monoclinic praseodymium orthoniobate (at 300 K) was studied in r2SCAN, where its lattice thermal conductivity (a) equals 3.7 W/(m K), its lattice thermal conductivity (b) equals 3.0 W/(m K) and its lattice thermal conductivity (c) equals 4.2 W/(m K).
Mg5 Ni1 O6 in C2/m, no. 12 was studied in r2SCAN+U shifted to the HSE06 gap, where its onset of direct absorption at 1 per μm equals 5.70 eV, its theoretical onset above band gap equals 0.06 eV, its onset of direct absorption at 10 per μm equals 6.19 eV, its direct absorption at 589 nm equals 0.00 per μm and its efficiency of an ideal solar cell 0.5 μm thick by direct absorption equals 0.0 %.
C18H12Dy2O14 in P-1, no. 2 was studied in r2SCAN+rVV10, where its bulk over shear modulus equals 2.55, its longitudinal sound speed equals 4.48 km/s, its transverse sound speed equals 2.27 km/s, its mean sound speed equals 2.55 km/s, its Debye temperature equals 345 K and its minimum lattice thermal conductivity equals 1.0 W/(m K).
orthorhombic copper cadmium germanium sulfide (010) covered by bcc vanadium(110) was studied in r2SCAN+rVV10 (remark: this method failed a lab check: work of separation), where its work of separation equals 2.97 J/m².
Within r2SCAN + SOC, Cr4ZnC2As in P-6m2 is found to have an orbital moments (spins along a, As) of 0.001 μB.
Within PET-MAD-S 1.6 (machine-learned potential), Pb4 S1 Se1 Te2 in R-3m, no. 166 is found to have an energy of formation of -0.6 eV/atom.
Sr4MgZn in P4/mmm was studied in r2SCAN, where its plasma frequency equals 3.35 eV, its rms Fermi velocity equals 4.27 ×10⁵ m/s, its resistivity times mean free path equals 21.1 ×10⁻¹⁶ Ω m², its lowest plasma frequency equals 3.03 eV, its highest plasma frequency equals 3.50 eV and its resistivity times mean free path along best axis equals 19.6 ×10⁻¹⁶ Ω m².
C6H5NO4S in P21/c, no. 14 was studied in r2SCAN+rVV10, where its quadrupole coupling size (S) equals 27.6 MHz and its highest NQR line (S) equals 14.2 MHz.